{"compound": "orthorhombic calcium titanium oxide", "space_group": "Pnma", "method": "r2SCAN", "centre of the most intense infrared absorption band [cm⁻¹]": 22, "intensity of the strongest IR band [km/mol]": 2668, "infrared intensity sum [km/mol]": 10020, "highest polar LO phonon frequency [cm⁻¹]": 778}
{"compound": "triclinic CeAgBr6", "space_group": "P-1", "method": "HSE06", "calculated energy band gap [eV]": 1.00}
{"compound": "SiGe (Ge fraction 0.90625)/Si0.59375Ge0.28125Sn0.125 (substrate: Si0.75Ge0.25(110))", "method": "HSE06 + spin-orbit coupling", "conduction-band offset (Si0.59375Ge0.28125Sn0.125 minus Si0.09375Ge0.90625) [eV]": -0.348, "valence-band offset (Si0.09375Ge0.90625 minus Si0.59375Ge0.28125Sn0.125) [eV]": 0.228, "calculated E_g(Si0.09375Ge0.90625) [eV]": 0.513, "calculated E_g(Si0.59375Ge0.28125Sn0.125) [eV]": 0.394}
{"compound": "hexagonal Sc3PdAl3Si2", "space_group": "P-62m", "method": "r2SCAN", "K_0 [GPa]": 115}
{"compound": "rhombohedral SrNiSn2", "space_group": "R-3m", "method": "r2SCAN", "interband imaginary permittivity ε″ at 3 eV": 10, "interband imaginary permittivity ε″ at 5 eV": 8.8}
{"compound": "CaSrO (Ca fraction 0.246)", "space_group": "Fm-3m", "system": "random solid solution", "method": "HSE06", "bandgap calculated with spin–orbit coupling (SOC) [eV]": 4.86, "calculated direct band gap [eV]": 5.03, "calculated bowing constant of the band gap [eV]": 0.22}
{"compound": "orthorhombic Eu3Au", "space_group": "Pnma", "method": "r2SCAN", "magnetization M [μ_B/atom]": 5.69}
{"compound": "AgAu2GaTe4", "space_group": "I-42m", "method": "r2SCAN+rVV10", "number of electrons in occupied 4d states per Ag atom": 9.8, "centre of gravity of the occupied Ag 4d states with respect to the Fermi energy [eV]": -4.33, "number of electrons in occupied 5d states per Au atom": 9.7, "centre of gravity of the occupied Au 5d states with respect to the Fermi energy [eV]": -4.20, "number of electrons in occupied 4s states per Ga atom": 1.2, "centre of gravity of the occupied Ga 4s states with respect to the Fermi energy [eV]": -7.17}
{"compound": "monoclinic Sr2Ni2Sn2N", "space_group": "C2/m", "system": "(010) surface plane, 6.2 Å film", "method": "HSE06", "DOS near E_F (about ±0.2 eV) [states/eV per atom]": 0.303}
{"compound": "trigonal Y3BiSb2", "space_group": "P-3m1", "method": "r2SCAN+rVV10", "shear elastic modulus [GPa]": 39.5, "tensile modulus [GPa]": 98.3, "Poisson coefficient": 0.24, "calculated density [g/cm^3]": 6.62, "bulk modulus −V(∂P/∂V) [GPa]": 64.0, "universal anisotropy factor A_U": 1.1}
{"compound": "SrPd2AuGe", "space_group": "P4/nmm", "method": "r2SCAN", "intensity reflection coefficient at 450 nm [%]": 51, "intensity reflection coefficient at 550 nm [%]": 55, "intensity reflection coefficient at 633 nm [%]": 59, "intensity reflection coefficient at 650 nm [%]": 59}
{"compound": "rhombohedral Rb2Sn2O3", "space_group": "R-3m", "system": "+2.4% shear strain between [1-100] and [0001]", "method": "SevenNet-l3i5+D3(BJ) (machine-learned potential)", "E(ε) − E(0) [meV per atom]": 0.528, "τ [GPa]": 0.305}
{"compound": "rhombohedral Sc4AgZn3", "space_group": "R-3m", "method": "r2SCAN", "mean atomic volume [Å3/atom]": 18.9}
{"compound": "Rb2CuF6", "space_group": "I4/mmm", "method": "r2SCAN", "m_e* [m_0]": 8.30}
{"compound": "triclinic Ba2P2TeO9", "space_group": "P-1", "system": "hydrogen interstitial (H_i)", "method": "r2SCAN with HSE06 band edges", "ε(+/−) − E_v [eV]": 3.32, "E_c − ε(+/−) [eV]": 1.84}
{"compound": "hexagonal Ti6BBi2", "space_group": "P-62m", "method": "r2SCAN", "unscreened Drude plasma frequency ħω_p [eV]": 1.51, "lowest of the three principal unscreened plasma energies [eV]": 1.11, "energy of the lowest plasmon mode [eV]": 17.82, "−Re(ε)/Im(ε) at a wavelength of 633 nm": 0.07, "solar energy absorption of an opaque layer [%]": 46, "luminous transmittance T_lum for a 10 nm thin film [%]": 30}